r2SCAN+D4 run on rhombohedral Y3C2Cl2 (R-3m) finished: conventional cell volume (hexagonal axes, 21 atoms) = 424.4 Å³, volume per atom = 20.21 Å³
GFN1-xTB (tight binding) run on SnSi3Ge4 (Amm2) finished: unit cell volume (16 atoms) = 386.2 Å³
HSE06 run on tetragonal Cs2MgH4 (I4/mmm) finished: cell volume (Z = 2) = 277.0 Å³, volume per atom = 19.78 Å³
r2SCAN run on orthorhombic MgMoO4 (Cmcm) finished: conventional cell volume = 313.9 Å³, number of formula units Z = 4
r2SCAN run on Na2ZnRh2O6 (C2/m) finished: volume of the unit cell (22 atoms) = 259.4 Å³
AM05 run on PbCdSeTe (R3m) finished: unit-cell volume (hexagonal axes, Z = 3) = 334.4 Å³, volume per atom = 27.87 Å³
r2SCAN run on tetragonal YIn2Pb (P4/mmm) finished: volume of the conventional unit cell = 104.0 Å³, number of atoms in the cell = 4, volume per atom = 26.00 Å³
PET-OMAD-S (machine-learned potential) run on trigonal Cs2RbSn3I9 (P-3m1) finished: unit cell volume = 689.3 Å³, number of atoms in the cell = 15, volume per atom = 45.95 Å³
EAM (force field) run on orthorhombic Pt4NiCo5 (Cmmm) finished: unit-cell volume (20 atoms) = 248.4 Å³
rev-vdW-DF2 run on monoclinic WTa2S2Se4 (Cm) finished: cell volume V = 371.5 Å³, number of atoms in the cell = 18
r2SCAN run on tetragonal Ca2Pt4InSi3 (P-4m2) finished: unit cell volume = 184.7 Å³, number of formula units Z = 1
WC run on tetragonal BaLaFeNbO6 (I-4) finished: cell volume = 258.0 Å³, number of atoms in the cell = 20, volume per atom = 12.90 Å³
HSE06 run on MgMnO3 (R-3) (remark: not the ground state) finished: volume of the conventional unit cell (hexagonal axes) = 287.4 Å³, number of atoms in the cell = 30
r2SCAN run on hexagonal SrSnO3 (P63mc) finished: conventional cell volume = 165.0 Å³, number of formula units Z = 2, volume per atom = 16.50 Å³
r2SCAN+rVV10 run on tetragonal GaSnBi (I4mm) finished: volume of the unit cell (6 atoms) = 152.0 Å³, volume per atom = 25.33 Å³
PBEsol run on SrHgF3 (R3c) finished: unit cell volume (hexagonal axes, 30 atoms) = 563.2 Å³, volume per atom = 18.77 Å³